Simulation summary

1. tetragonal FeRu₃Ga₂ (P4/mmm, no. 123): DFT (r2SCAN) rigidity modulus 110 GPa, Young's modulus of elasticity 285 GPa, ν 0.29, density 10.4 g cm⁻³, bulk modulus 230 GPa, universal anisotropy index A^U 0.40
2. Zr3Ru2In (P4/mmm): DFT (r2SCAN) rigidity modulus 63.7 GPa, Young's modulus of elasticity 165 GPa, ν 0.30, density 8.61 g cm⁻³, bulk modulus 132 GPa, universal anisotropy index A^U 0.84
3. Ga2VO4 (Imma): r2SCAN+U+rVV10 rigidity modulus 83 GPa, Young's modulus of elasticity 218 GPa
4. orthorhombic SrGa₂Al (Pnma, no. 62): DFT (r2SCAN) rigidity modulus 42.6 GPa, Young's modulus of elasticity 102 GPa, ν 0.20, density 4.63 g cm⁻³, bulk modulus 55.9 GPa, universal anisotropy index A^U 0.23